Ru2IrNi in P3m1; WC; unit cell volume: 51.97 Å³; number of formula units Z: 1
Zr2CoNi3Ge3 in Amm2; PET-OMat-S (machine-learned potential); cell volume (Z = 2): 260.0 Å³
LiCuS in P42/mmc; r²SCAN; unit cell volume (Z = 2): 85.81 Å³
HfSnS4 in Cmmm; GGA-PBEsol; unit cell volume: 269.9 Å³; number of formula units Z: 2
MoGeSi in I4mm; PET-OMat-S (machine-learned potential); unit-cell volume: 86.68 Å³; number of atoms in the cell: 6
stishovite (SiO2) in P42/mnm; GGA-PBE; conventional cell volume (6 atoms): 48.40 Å³
FrNaTe in P4/nmm; r²SCAN; cell volume (Z = 2): 250.8 Å³; volume per atom: 41.80 Å³
Pd2AgCu3 in P4/mmm; BEEF-vdW; unit cell volume: 87.08 Å³; number of formula units Z: 1; volume per atom: 14.51 Å³
LiYAuIn in F-43m; MACE-MPA-0 (machine-learned potential); volume of the conventional unit cell: 325.1 Å³; number of atoms in the cell: 16
LiPd in P-6m2; PBE+D2; conventional cell volume: 26.60 Å³; number of atoms in the cell: 2
Fe2MoAl in P4/mmm; r²SCAN; unit-cell volume: 52.80 Å³; number of atoms in the cell: 4
o-ScRuSi; r²SCAN; unit cell volume (Z = 4): 191.4 Å³; volume per atom: 15.95 Å³
Cd4Mg3ZnTe8 in I-4m2; GGA-PBEsol; volume of the conventional unit cell: 1058 Å³; number of atoms in the cell: 32
CrFePd5Pt in Amm2; r²SCAN; unit-cell volume (Z = 2): 233.8 Å³
orthorhombic Ba2SiO4 in Pnma; r²SCAN; volume of the conventional unit cell (Z = 4): 448.0 Å³
Ag2SiO3 in P212121; r²SCAN; unit cell volume (Z = 4): 322.3 Å³